First-principles data

With Meep, on r2SCAN, we obtain for Au [Im-3m] a wire-grid polarization extinction ratio (PER) at 365 nm of 14.8 dB and a transmittance of the wire-grid polarizer at 365 nm of 60 %.